Computed values

We ran PET-OMat-S (machine-learned potential) on In3As2Sb (P31m, trigonal) and found that its volume of the conventional unit cell is 382.8 Å³ and its number of formula units Z is 2.